At the r2SCAN shifted to the HSE06 gap level, Cs2CaRuH6 (space group P-3m1, no. 164) shows a calculated energy difference ΔE (absorption onset minus band gap) of 0.65 eV, a threshold energy for direct absorption of 10 per micrometer of 4.49 eV, a direct optical absorption coefficient α at λ = 589 nm of 0.00 per μm and a maximum theoretical PV efficiency for a 0.5-micrometer-thick absorber (direct absorption only) of 3.3 %.
At the r2SCAN+U+rVV10 shifted to the HSE06 gap level, RbMgVBr6 (space group C2) shows a calculated energy difference ΔE (absorption onset minus band gap) of 0.08 eV, a threshold energy for direct absorption of 10 per micrometer of 4.11 eV, a direct optical absorption coefficient α at λ = 589 nm of 0.00 per μm and a maximum theoretical PV efficiency for a 0.5-micrometer-thick absorber (direct absorption only) of 6.2 %.
According to r2SCAN shifted to the HSE06 gap, Rb7Au3O2 (space group I4/mmm) has a calculated energy difference ΔE (absorption onset minus band gap) of 0.09 eV, a threshold energy for direct absorption of 10 per micrometer of 3.85 eV, a direct optical absorption coefficient α at λ = 589 nm of 6.7 per μm and a maximum theoretical PV efficiency for a 0.5-micrometer-thick absorber (direct absorption only) of 29.0 %.
At the r2SCAN+rVV10 shifted to the HSE06 gap level, Rb14Ba2O9 (space group P-3, no. 147) shows a calculated energy difference ΔE (absorption onset minus band gap) of 0.63 eV, a threshold energy for direct absorption of 10 per micrometer of 3.75 eV, a direct optical absorption coefficient α at λ = 589 nm of 0.00 per μm and a maximum theoretical PV efficiency for a 0.5-micrometer-thick absorber (direct absorption only) of 3.7 %.
At the r2SCAN+rVV10 shifted to the HSE06 gap level, Ba2LaAlTe5 (space group Cmc21) shows a calculated energy difference ΔE (absorption onset minus band gap) of 0.28 eV, a threshold energy for direct absorption of 10 per micrometer of 3.14 eV, a direct optical absorption coefficient α at λ = 589 nm of 1.8 per μm and a maximum theoretical PV efficiency for a 0.5-micrometer-thick absorber (direct absorption only) of 21.4 %.
At the r2SCAN shifted to the HSE06 gap level, Cu2CdGeTe2S2 (space group Fmm2, no. 42) shows a calculated energy difference ΔE (absorption onset minus band gap) of 0.15 eV, a threshold energy for direct absorption of 10 per micrometer of 1.59 eV, a direct optical absorption coefficient α at λ = 589 nm of 19 per μm and a maximum theoretical PV efficiency for a 0.5-micrometer-thick absorber (direct absorption only) of 23.1 %.
At the r2SCAN shifted to the HSE06 gap level, CsAgIrF6 (space group C2, no. 5) shows a calculated energy difference ΔE (absorption onset minus band gap) of 0.02 eV, a threshold energy for direct absorption of 10 per micrometer of 2.23 eV, a direct optical absorption coefficient α at λ = 589 nm of 0.00 per μm and a maximum theoretical PV efficiency for a 0.5-micrometer-thick absorber (direct absorption only) of 8.2 %.
At the r2SCAN+rVV10 shifted to the HSE06 gap level, Cs2RbGe2Br7 (space group C2/m, no. 12) shows a calculated energy difference ΔE (absorption onset minus band gap) of 0.01 eV, a threshold energy for direct absorption of 10 per micrometer of 2.49 eV, a direct optical absorption coefficient α at λ = 589 nm of 5.7 per μm and a maximum theoretical PV efficiency for a 0.5-micrometer-thick absorber (direct absorption only) of 27.4 %.
At the r2SCAN shifted to the HSE06 gap level, Na3Sc2TcO6 (space group C2/m, no. 12) shows a calculated energy difference ΔE (absorption onset minus band gap) of 1.25 eV, a threshold energy for direct absorption of 10 per micrometer of 3.94 eV, a direct optical absorption coefficient α at λ = 589 nm of 0.00 per μm and a maximum theoretical PV efficiency for a 0.5-micrometer-thick absorber (direct absorption only) of 4.2 %.
According to r2SCAN+U shifted to the HSE06 gap, ZnCoPuO6 (space group P-31c, no. 163) has a calculated energy difference ΔE (absorption onset minus band gap) of 0.15 eV, a threshold energy for direct absorption of 10 per micrometer of 2.69 eV, a direct optical absorption coefficient α at λ = 589 nm of 0.00 per μm and a maximum theoretical PV efficiency for a 0.5-micrometer-thick absorber (direct absorption only) of 11.7 %.
At the r2SCAN+rVV10 shifted to the HSE06 gap level, K2SrPaS4 (space group P2/m, no. 10) shows a calculated energy difference ΔE (absorption onset minus band gap) of 0.19 eV, a threshold energy for direct absorption of 10 per micrometer of 4.86 eV, a direct optical absorption coefficient α at λ = 589 nm of 0.00 per μm and a maximum theoretical PV efficiency for a 0.5-micrometer-thick absorber (direct absorption only) of 13.7 %.
According to r2SCAN+rVV10 shifted to the HSE06 gap, Tl2Cu2TiTe4 (space group C222, no. 21) has a calculated energy difference ΔE (absorption onset minus band gap) of 0.41 eV, a threshold energy for direct absorption of 10 per micrometer of 2.01 eV, a direct optical absorption coefficient α at λ = 589 nm of 20 per μm and a maximum theoretical PV efficiency for a 0.5-micrometer-thick absorber (direct absorption only) of 21.6 %.
According to r2SCAN shifted to the HSE06 gap, Li8Sb2Se (space group Immm, no. 71) has a calculated energy difference ΔE (absorption onset minus band gap) of 0.67 eV, a threshold energy for direct absorption of 10 per micrometer of 3.02 eV, a direct optical absorption coefficient α at λ = 589 nm of 2.5 per μm and a maximum theoretical PV efficiency for a 0.5-micrometer-thick absorber (direct absorption only) of 15.6 %.
According to r2SCAN shifted to the HSE06 gap, strontium niobium oxynitride (space group P4_2/mcm, no. 132) has a calculated energy difference ΔE (absorption onset minus band gap) of 0.09 eV, a threshold energy for direct absorption of 10 per micrometer of 2.23 eV, a direct optical absorption coefficient α at λ = 589 nm of 4.5 per μm and a maximum theoretical PV efficiency for a 0.5-micrometer-thick absorber (direct absorption only) of 30.5 %.
According to r2SCAN+U+rVV10 shifted to the HSE06 gap, KCuMoCl6 (space group C2/c, no. 15) has a calculated energy difference ΔE (absorption onset minus band gap) of 0.08 eV, a threshold energy for direct absorption of 10 per micrometer of 2.21 eV, a direct optical absorption coefficient α at λ = 589 nm of 4.9 per μm and a maximum theoretical PV efficiency for a 0.5-micrometer-thick absorber (direct absorption only) of 20.1 %.
At the r2SCAN+rVV10 shifted to the HSE06 gap level, K4Er3TmTe8 (space group R-3m, no. 166) (remark: 4f levels left out) shows a calculated energy difference ΔE (absorption onset minus band gap) of 1.03 eV, a threshold energy for direct absorption of 10 per micrometer of 3.02 eV, a direct optical absorption coefficient α at λ = 589 nm of 0.00 per μm and a maximum theoretical PV efficiency for a 0.5-micrometer-thick absorber (direct absorption only) of 3.1 %.
According to r2SCAN shifted to the HSE06 gap, BaHfN2 (space group P4/nmm, no. 129) has a calculated energy difference ΔE (absorption onset minus band gap) of 0.04 eV, a threshold energy for direct absorption of 10 per micrometer of 2.93 eV, a direct optical absorption coefficient α at λ = 589 nm of 0.00 per μm and a maximum theoretical PV efficiency for a 0.5-micrometer-thick absorber (direct absorption only) of 15.3 %.
At the r2SCAN+rVV10 shifted to the HSE06 gap level, PbEu2SnTe4 (space group P4/mmm) shows a calculated energy difference ΔE (absorption onset minus band gap) of 0.20 eV, a threshold energy for direct absorption of 10 per micrometer of 1.24 eV, a direct optical absorption coefficient α at λ = 589 nm of 21 per μm and a maximum theoretical PV efficiency for a 0.5-micrometer-thick absorber (direct absorption only) of 25.0 %.
According to r2SCAN+rVV10 shifted to the HSE06 gap, C26H16N8O2 (space group P-1, no. 2) has a calculated energy difference ΔE (absorption onset minus band gap) of 0.06 eV, a threshold energy for direct absorption of 10 per micrometer of 1.01 eV and a maximum theoretical PV efficiency for a 0.5-micrometer-thick absorber (direct absorption only) of 16.4 %.
At the r2SCAN+rVV10 shifted to the HSE06 gap level, KCeAuS3 (space group Cmcm, no. 63) shows a calculated energy difference ΔE (absorption onset minus band gap) of 0.27 eV, a threshold energy for direct absorption of 10 per micrometer of 2.17 eV, a direct optical absorption coefficient α at λ = 589 nm of 3.7 per μm and a maximum theoretical PV efficiency for a 0.5-micrometer-thick absorber (direct absorption only) of 18.5 %.
According to r2SCAN+rVV10 shifted to the HSE06 gap, Rb2LiPa2Se6 (space group C2/m, no. 12) has a calculated energy difference ΔE (absorption onset minus band gap) of 0.04 eV, a threshold energy for direct absorption of 10 per micrometer of 1.08 eV, a direct optical absorption coefficient α at λ = 589 nm of 0.51 per μm and a maximum theoretical PV efficiency for a 0.5-micrometer-thick absorber (direct absorption only) of 23.3 %.
At the r2SCAN+rVV10 shifted to the HSE06 gap level, K3PuSb2Se6 (space group C2/m, no. 12) shows a calculated energy difference ΔE (absorption onset minus band gap) of 0.60 eV, a threshold energy for direct absorption of 10 per micrometer of 2.95 eV, a direct optical absorption coefficient α at λ = 589 nm of 0.023 per μm and a maximum theoretical PV efficiency for a 0.5-micrometer-thick absorber (direct absorption only) of 10.5 %.
At the r2SCAN+U shifted to the HSE06 gap level, Ti5V(PO4)6 (space group P1) shows a calculated energy difference ΔE (absorption onset minus band gap) of 0.00 eV, a threshold energy for direct absorption of 10 per micrometer of 1.54 eV and a maximum theoretical PV efficiency for a 0.5-micrometer-thick absorber (direct absorption only) of 22.1 %.
At the r2SCAN+rVV10 shifted to the HSE06 gap level, Sr3Te2Se (space group P-3m1, no. 164) shows a calculated energy difference ΔE (absorption onset minus band gap) of 0.74 eV, a threshold energy for direct absorption of 10 per micrometer of 3.43 eV, a direct optical absorption coefficient α at λ = 589 nm of 0.00 per μm and a maximum theoretical PV efficiency for a 0.5-micrometer-thick absorber (direct absorption only) of 2.0 %.
According to r2SCAN shifted to the HSE06 gap, AgCrTiS4 (space group Cm, no. 8) has a calculated energy difference ΔE (absorption onset minus band gap) of 0.15 eV, a threshold energy for direct absorption of 10 per micrometer of 1.40 eV, a direct optical absorption coefficient α at λ = 589 nm of 28 per μm and a maximum theoretical PV efficiency for a 0.5-micrometer-thick absorber (direct absorption only) of 28.6 %.
At the r2SCAN+rVV10 shifted to the HSE06 gap level, Na2AgCeBr8 (space group P-1, no. 2) shows a calculated energy difference ΔE (absorption onset minus band gap) of 0.09 eV, a threshold energy for direct absorption of 10 per micrometer of 2.18 eV, a direct optical absorption coefficient α at λ = 589 nm of 5.6 per μm and a maximum theoretical PV efficiency for a 0.5-micrometer-thick absorber (direct absorption only) of 25.6 %.
According to r2SCAN+rVV10 shifted to the HSE06 gap, NaPb2BiSe4 (space group P2/m) has a calculated energy difference ΔE (absorption onset minus band gap) of 0.50 eV, a threshold energy for direct absorption of 10 per micrometer of 1.48 eV, a direct optical absorption coefficient α at λ = 589 nm of 46 per μm and a maximum theoretical PV efficiency for a 0.5-micrometer-thick absorber (direct absorption only) of 10.2 %.
At the r2SCAN+rVV10 shifted to the HSE06 gap level, Tl4SnSe4 (space group P21/c) shows a calculated energy difference ΔE (absorption onset minus band gap) of 0.15 eV, a threshold energy for direct absorption of 10 per micrometer of 2.05 eV, a direct optical absorption coefficient α at λ = 589 nm of 12 per μm and a maximum theoretical PV efficiency for a 0.5-micrometer-thick absorber (direct absorption only) of 24.4 %.
At the r2SCAN shifted to the HSE06 gap level, ScVIr2Sb2 (space group Pmn21) shows a calculated energy difference ΔE (absorption onset minus band gap) of 0.83 eV, a threshold energy for direct absorption of 10 per micrometer of 2.01 eV, a direct optical absorption coefficient α at λ = 589 nm of 20 per μm and a maximum theoretical PV efficiency for a 0.5-micrometer-thick absorber (direct absorption only) of 12.8 %.
At the r2SCAN+rVV10 shifted to the HSE06 gap level, Tl2HgUS4 (space group P2/m) shows a calculated energy difference ΔE (absorption onset minus band gap) of 0.16 eV, a threshold energy for direct absorption of 10 per micrometer of 1.98 eV, a direct optical absorption coefficient α at λ = 589 nm of 10 per μm and a maximum theoretical PV efficiency for a 0.5-micrometer-thick absorber (direct absorption only) of 29.3 %.
At the r2SCAN shifted to the HSE06 gap level, AgOF (space group P-1, no. 2) shows a calculated energy difference ΔE (absorption onset minus band gap) of 0.32 eV, a threshold energy for direct absorption of 10 per micrometer of 2.36 eV, a direct optical absorption coefficient α at λ = 589 nm of 1.1 per μm and a maximum theoretical PV efficiency for a 0.5-micrometer-thick absorber (direct absorption only) of 16.9 %.
According to r2SCAN+rVV10 shifted to the HSE06 gap, MgGa2Se4 (space group P-42m) has a calculated energy difference ΔE (absorption onset minus band gap) of 0.10 eV, a threshold energy for direct absorption of 10 per micrometer of 3.37 eV, a direct optical absorption coefficient α at λ = 589 nm of 0.00 per μm and a maximum theoretical PV efficiency for a 0.5-micrometer-thick absorber (direct absorption only) of 13.7 %.